Calculations on La2Co2In (Immm) with DFT-r2SCAN yield a Co–Co nearest-neighbor distance of 2.20 Å, a shortest Co–In distance of 2.78 Å and a shortest La–Co distance of 3.04 Å.
With DFT-r2SCAN, we obtain for K2ZnCr2O8·2H2O (C2/c) a shortest O–H distance of 0.98 Å, a shortest Cr–O distance of 1.63 Å, a shortest Zn–O distance of 2.05 Å and a shortest K–O distance of 2.70 Å.
Calculations on K3InF6 (Pn-3) with DFT-r2SCAN yield a shortest In–F distance of 2.08 Å and a shortest K–F distance of 2.55 Å.
With DFT-r2SCAN, we obtain for Ca2ZnGe2 (C2/m) a shortest Zn–Ge distance of 2.56 Å, a Ge–Ge nearest-neighbor distance of 2.59 Å and a shortest Ca–Ge distance of 3.09 Å.
Calculations on Ti2Pd2Au (Cmcm) with DFT-r2SCAN yield a shortest Ti–Pd distance of 2.62 Å and a shortest Ti–Au distance of 2.78 Å.
Calculations on Sr2Ta2O5N (P4/mmm) with DFT-r2SCAN yield a shortest Ta–N distance of 1.98 Å, a shortest Ta–O distance of 2.01 Å, a shortest Sr–O distance of 2.81 Å and a shortest Sr–N distance of 2.84 Å.
With DFT-r2SCAN, we obtain for InTiIrO6 (P4_2nm) a shortest Ir–O distance of 1.92 Å, a shortest Ti–O distance of 1.95 Å and a shortest In–O distance of 2.10 Å.
With r2SCAN+rVV10, we obtain for Co(SH)S (P2_1/m) a shortest H–S distance of 1.39 Å and a shortest Co–S distance of 2.22 Å.
With DFT-r2SCAN, we obtain for PdRhF6 (P21/c) a shortest Rh–F distance of 1.95 Å and a shortest Pd–F distance of 2.00 Å.
Calculations on Rb2MgSiS4 (Fddd) with r2SCAN+rVV10 yield a shortest Si–S distance of 2.14 Å, a shortest Mg–S distance of 2.40 Å and a shortest Rb–S distance of 3.43 Å.
With DFT-r2SCAN, we obtain for RbAcHgO3 (P2_1/m) a shortest Hg–O distance of 1.95 Å, a shortest Ac–O distance of 2.50 Å and a shortest Rb–O distance of 2.77 Å.
Calculations on SrVF5 (P2_1/c) with r2SCAN+U yield a shortest V–F distance of 1.88 Å and a shortest Sr–F distance of 2.45 Å.
With DFT-r2SCAN, we obtain for BaPt2Ga4 (Immm) a Ga–Ga nearest-neighbor distance of 2.60 Å, a shortest Pt–Ga distance of 2.60 Å and a shortest Ba–Ga distance of 3.31 Å.
With r2SCAN+rVV10, we obtain for Rb3AcBi2S6 (C2/m) a shortest Bi–S distance of 2.86 Å, a shortest Ac–S distance of 2.98 Å and a shortest Rb–S distance of 3.27 Å.
Calculations on Ni3PtGa4 (R3) with DFT-r2SCAN yield a shortest Ni–Ga distance of 2.40 Å and a shortest Pt–Ga distance of 2.50 Å.
Calculations on ZnIr2S4 (Fd-3m) with DFT-r2SCAN yield a shortest Ir–S distance of 2.37 Å and a shortest Zn–S distance of 2.39 Å.
With DFT-r2SCAN, we obtain for Ca4MgRh (C2/c) a shortest Ca–Rh distance of 2.86 Å and a shortest Ca–Mg distance of 3.41 Å.
With DFT-r2SCAN, we obtain for ZrPdIn (P-62m) a shortest Pd–In distance of 2.70 Å and a shortest Zr–Pd distance of 2.91 Å.
With DFT-r2SCAN, we obtain for ZrTi2Al (Amm2) a Ti–Ti nearest-neighbor distance of 2.82 Å, a shortest Ti–Al distance of 2.89 Å and a shortest Zr–Ti distance of 2.90 Å.
Calculations on SrBeI4 (P2_1/m) with r2SCAN+rVV10 yield a shortest Be–I distance of 2.37 Å and a shortest Sr–I distance of 3.21 Å.
With DFT-r2SCAN, we obtain for WMoRuRh (Pmmm) a shortest Mo–Ru distance of 2.73 Å and a shortest W–Rh distance of 2.73 Å.
With DFT-r2SCAN, we obtain for LaMgAgGe2 (I-4m2) a Ge–Ge nearest-neighbor distance of 2.49 Å, a shortest Ag–Ge distance of 2.70 Å, a shortest Mg–Ge distance of 2.70 Å and a shortest La–Ge distance of 3.31 Å.
Calculations on AgTa2O6 (P4/mmm) with DFT-r2SCAN yield a shortest Ta–O distance of 1.91 Å and a shortest Ag–O distance of 2.72 Å.
Calculations on sodium tetrachlorozincate (Pnma) with DFT-r2SCAN yield a shortest Zn–Cl distance of 2.24 Å and a shortest Na–Cl distance of 2.76 Å.
With DFT-r2SCAN, we obtain for lanthanum indate (Imma) a shortest In–O distance of 2.14 Å and a shortest La–O distance of 2.34 Å.
With DFT-r2SCAN, we obtain for Fr2Cu3ZrF12 (R-3m) a shortest Cu–F distance of 1.90 Å, a shortest Zr–F distance of 2.02 Å and a shortest Fr–F distance of 3.19 Å.
Calculations on Zr3Ni4Bi2Sb2 (I-42m) with DFT-r2SCAN yield a shortest Ni–Sb distance of 2.59 Å, a shortest Zr–Ni distance of 2.59 Å and a shortest Ni–Bi distance of 2.71 Å.
With r2SCAN+U, we obtain for Sc2CrSbO8 (Cmmm) a shortest Cr–O distance of 1.78 Å, a shortest Sb–O distance of 1.94 Å and a shortest Sc–O distance of 2.03 Å.
With DFT-r2SCAN, we obtain for Sr3YPd8 (R3m) a Pd–Pd nearest-neighbor distance of 2.71 Å, a shortest Y–Pd distance of 3.18 Å and a shortest Sr–Pd distance of 3.19 Å.
Calculations on BaV2As2 (I4/mmm) with DFT-r2SCAN yield a shortest V–As distance of 2.52 Å and a shortest Ba–As distance of 3.43 Å.
With DFT-r2SCAN, we obtain for BaGa2O3S (Imm2) a shortest Ga–O distance of 1.84 Å, a shortest Ga–S distance of 2.27 Å and a shortest Ba–O distance of 2.77 Å.
Calculations on GaVO3 (P21/m) with r2SCAN+U yield a shortest Ga–O distance of 1.83 Å and a shortest V–O distance of 2.03 Å.